DFT results

Formula & Space group & Method & First-stage gravimetric Mg uptake capacity [%] \\
\hline
cubic La₃Pb & Pm3̄m & r²SCAN & 1.0 \\